{"formula": "monoclinic SnTeSe (10-2) surface", "sg": "P21/m, No. 11", "xc": "r²SCAN+rVV10", "surface energy [J/m²]": 0.29}
{"formula": "Mg3IrAu2", "sg": "P4/mmm", "case": "(101) surface, 15.0 Å film", "xc": "DFT-LDA", "density of states within about 0.2 eV of the Fermi level [states/eV per atom]": 0.409}
{"formula": "Li2O", "sg": "Fm-3m", "xc": "HSE06 hybrid DFT", "calculated band gap [eV]": 6.65, "lab value": "band gap 8.0 eV (single crystal)"}
{"formula": "trigonal ScInGaN3", "sg": "P3m1, No. 156", "xc": "DFT (PBEsol)", "lowest optical phonon at the zone centre (negative if imaginary) [cm⁻¹]": 109.8, "mean electronic relative permittivity": 9.524, "long-wavelength refractive index (mean over directions)": 3.086}
{"formula": "Ga3AlAs2Sb2", "sg": "Cm", "case": "(010) surface, 6.3 Å film", "xc": "HSE06 hybrid DFT", "surface electron affinity [eV]": 4.59}
{"formula": "trigonal Tl3AgMo2O8", "sg": "P-3m1, No. 164", "xc": "HSE06 hybrid DFT", "calculated least direct gap [eV]": 4.43, "calculated band gap with spin-orbit coupling [eV]": 4.06, "calculated least direct gap with spin-orbit coupling [eV]": 4.26}
{"formula": "triclinic LiVHP2O7", "sg": "P-1, No. 2", "xc": "r²SCAN with spin–orbit coupling", "orbital moments (spins along [1 0.26 0.66], V) [μB]": -0.028}
{"formula": "orthorhombic MoPt2Si3", "sg": "Pmc21, No. 26", "xc": "HSE06 hybrid DFT", "density of states within about 0.4 eV of the Fermi level [states/eV per atom]": 0.152}
{"formula": "Au4GaSnSb2", "sg": "I4/mmm", "xc": "r2SCAN meta-GGA", "volume [Å³ per atom]": 22.3}
{"formula": "rhombohedral TlYbS2", "sg": "R-3m, No. 166", "xc": "r2SCAN meta-GGA", "elastic constant (C11) [GPa]": 91.1, "elastic constant (C12) [GPa]": 24.8, "elastic constant (C13) [GPa]": 31.3, "elastic constant (C33) [GPa]": 79.6, "elastic constant (C44) [GPa]": 25.8, "elastic constant (C14) [GPa]": 9.2}
{"formula": "SrNi4P3", "sg": "P4/mmm", "xc": "r2SCAN meta-GGA", "field gradient Vzz (Sr) [×10²¹ V/m²]": -2.36, "field gradient's asymmetry (Sr)": 0.00, "quadrupole coupling size (Sr) [MHz]": 17.4, "highest NQR line (Sr) [MHz]": 2.90, "field gradient Vzz (Ni) [×10²¹ V/m²]": -1.53, "field gradient's asymmetry (Ni)": 0.17}
{"formula": "tetragonal EuHBr", "sg": "P4/nmm, No. 129", "xc": "r²SCAN and HSE06", "electronic permittivity": 4.28, "ionic permittivity": 5.18, "refractive index": 2.07, "birefringence": 0.018, "reflectance below the gap": 0.121, "electronic polarisability [Å³ per formula unit]": 7.76}
{"formula": "V3W2C3", "sg": "I4/mmm", "case": "(114) surface", "xc": "DFT (PBEsol)", "surface energy [J/m²]": 2.69}
{"formula": "KLiS", "sg": "P63/mmc", "xc": "r2SCAN meta-GGA", "formation energy [eV per atom]": -1.38}
{"formula": "monoclinic NaRuCl5", "sg": "C2/c, No. 15", "xc": "r²SCAN+rVV10", "nearest neighbours (Ru–Cl) [Å]": 2.29, "nearest neighbours (Na–Cl) [Å]": 2.80}
{"formula": "orthorhombic Na2RaCl4", "sg": "Cmcm, No. 63", "xc": "HSE06 hybrid DFT", "calculated least direct gap [eV]": 6.33, "calculated band gap with spin-orbit coupling [eV]": 6.28, "calculated least direct gap with spin-orbit coupling [eV]": 6.28}
{"formula": "orthorhombic Sr2FeO3", "sg": "Immm, No. 71", "case": "neutral Kr in an interstitial position (Kr_i), 30-atom cell, from the pure elements", "xc": "r2SCAN meta-GGA", "remark": "doubtful", "formation energy [eV]": 5.16}
{"formula": "monoclinic AgNb2Se4S2", "sg": "C2/m, No. 12", "xc": "r²SCAN+rVV10", "elastic constant (C11) [GPa]": 39.1, "elastic constant (C12) [GPa]": 11.1, "elastic constant (C13) [GPa]": 20.7, "elastic constant (C22) [GPa]": 166, "elastic constant (C23) [GPa]": 26.3, "elastic constant (C33) [GPa]": 111}
{"formula": "tetragonal Sc2RuZn2", "sg": "I4/mmm, No. 139", "xc": "PET-OMat-S (machine-learned potential)", "elastic constant C44 [GPa]": 49.65, "Poisson's ratio (Hill average)": 0.317, "longitudinal speed of sound in a polycrystal [km/s]": 4.924, "transverse speed of sound in a polycrystal [km/s]": 2.551, "elastic Debye temperature [K]": 329.1}
{"formula": "ZrHf4Co", "sg": "P4/mmm", "case": "on the lattice of ZrTi4Co", "xc": "r²SCAN+rVV10", "density of states within about 0.2 eV of the Fermi level [states/eV per atom]": 0.811}
{"formula": "tetragonal Ho5CuS4 (001) surface", "sg": "I4/m, No. 87", "xc": "r2SCAN meta-GGA", "work function [eV]": 2.91}
{"formula": "Rh3Pt5", "sg": "C2", "case": "neutral Rh-on-Pt antisite (next to 4 Pt and 8 Rh), 32-atom cell, Pt-rich", "xc": "r2SCAN meta-GGA", "formation energy [eV]": 0.02}
{"formula": "trigonal Sr2NiSn6", "sg": "P-3m1, No. 164", "xc": "r2SCAN meta-GGA", "mean Bader charge (Sr) [e]": 1.35, "mean Bader charge (Ni) [e]": -0.47, "mean Bader charge (Sn) [e]": -0.37}
{"formula": "monoclinic NdIBr2", "sg": "C2/m, No. 12", "xc": "r²SCAN+rVV10", "remark": "4f levels left out", "energy above hull [meV/atom]": 72, "density [g/cm³]": 4.42, "formation energy with spin-orbit coupling [eV/atom]": -1.921}